Simulation summary

| formula | symmetry | case | method | ⟨δ⟩ relative to CaSnO₃ or SnO₂ [mm/s] |
|---|---|---|---|---|
| Ag1 Ga1 Sn3 | #12 | 119Sn Mössbauer effect | r2SCAN | 2.58 |
| Al2 Sn7 Sr5 | #12 | 119Sn Mössbauer effect | r2SCAN | 2.11 |
| Ba3Zn4Sn4 | Immm | 119Sn Mössbauer spectrum | r2SCAN | 1.87 |
| Ba2 Rh1 Sn2 | #12 | 119Sn Mössbauer effect | r2SCAN | 1.99 |
| Sn6As2Te3Se | C2/m | 119Sn Mössbauer spectrum | r2SCAN+rVV10 | 3.13 |